First-principles data

Crystal, Space group, Functional, Lowest optical phonon at the zone centre (negative if imaginary) [cm⁻¹]
AgCu2Ga, P4/mmm, MACE-MPA-0 (machine-learned potential), 65.32